DFT results

Q: What does AMSET without the carriers' screening of phonons (r2SCAN's bands fitted to HSE06's, with spin-orbit coupling) give for Si2Te3 (space group P6122)?
A: The μn from AMSET at 600 K and 10¹⁹ electrons/cm³ is 12 cm2/V·s.